According to DFT-r2SCAN, beta-Li$_3$PO$_4$ has an energy above hull of 0.0 meV/atom, a cohesive energy of 5.02 eV/atom and a density of 2.51 g/cm³. In experiments on it, the density is 2.46 g/cm³ (lithiophosphate, measured specific gravity).
According to r2SCAN+rVV10, CsNaTeCl$_6$ (P312) has an energy above hull of 59 meV/atom, a cohesive energy of 2.81 eV/atom, a density of 2.62 g/cm³ and a formation energy with spin-orbit coupling of -1.442 eV/atom.
According to DFT-r2SCAN, KLi$_6$TaO$_6$ (R$\bar{3}$m) has an energy above hull of 0.0 meV/atom, a cohesive energy of 4.91 eV/atom, a density of 4.27 g/cm³ and a formation energy with spin-orbit coupling of -2.388 eV/atom.
At the r2SCAN+rVV10 level, Rb$_2$NaNp$_3$S$_8$ (Pc) shows an energy above hull of 83 meV/atom, a cohesive energy of 4.66 eV/atom, a density of 4.46 g/cm³ and a formation energy with spin-orbit coupling of -1.649 eV/atom.
According to r2SCAN+rVV10, ScPSe$_2$S$_2$ (P$\bar{1}$) has an energy above hull of 5 meV/atom, a cohesive energy of 4.20 eV/atom and a density of 3.48 g/cm³.
According to r2SCAN+rVV10, KBiSnBr6 (P42nm) has an energy above hull of 62 meV/atom, a cohesive energy of 2.80 eV/atom, a density of 4.19 g/cm³ and a formation energy with spin-orbit coupling of -0.995 eV/atom.
At the r2SCAN+rVV10 level, CsCoScTe$_3$ (Cmcm) shows an energy above hull of 27 meV/atom, a cohesive energy of 3.93 eV/atom, a density of 5.24 g/cm³ and a formation energy with spin-orbit coupling of -1.005 eV/atom.
According to DFT-r2SCAN, Rb$_2$PdF$_4$ (P4/mmm) has an energy above hull of 0.0 meV/atom, a cohesive energy of 3.68 eV/atom and a density of 4.02 g/cm³.
According to DFT-r2SCAN, CaAg$_5$SbO$_6$ (P$\bar{3}$1c) has an energy above hull of 0.0 meV/atom, a cohesive energy of 3.87 eV/atom, a density of 7.09 g/cm³ and a formation energy with spin-orbit coupling of -1.093 eV/atom.
According to r2SCAN+rVV10, Rb$_2$CuP (Cmcm) has an energy above hull of 0.0 meV/atom, a cohesive energy of 2.73 eV/atom and a density of 3.88 g/cm³.
According to r2SCAN+rVV10, Tl3SmSb2Se6 (C2/m) (remark: 4f levels left out) has an energy above hull of 6 meV/atom, a density of 7.14 g/cm³ and a formation energy with spin-orbit coupling of -0.754 eV/atom.
At the r2SCAN+rVV10 level, Tb$_4$OsCl$_4$ (C2/c) (remark: 4f levels left out) shows an energy above hull of 0.0 meV/atom, a density of 6.86 g/cm³ and a formation energy with spin-orbit coupling of -1.816 eV/atom.
According to DFT-r2SCAN, Na$_7$PaO$_6$ (R3) has an energy above hull of 62 meV/atom, a cohesive energy of 4.33 eV/atom, a density of 4.05 g/cm³ and a formation energy with spin-orbit coupling of -2.128 eV/atom.
According to r2SCAN+rVV10, Na5BiSe4 (Immm) has an energy above hull of 67 meV/atom, a cohesive energy of 2.93 eV/atom, a density of 3.88 g/cm³ and a formation energy with spin-orbit coupling of -0.998 eV/atom.
According to DFT-r2SCAN, In$_5$S$_5$Cl (P2$_1$/m) has an energy above hull of 7 meV/atom, a cohesive energy of 3.35 eV/atom and a density of 4.76 g/cm³.
According to r2SCAN+U, GdMn$_3$V$_4$O$_{12}$ (R$\bar{3}$) has an energy above hull of 40 meV/atom and a density of 5.78 g/cm³.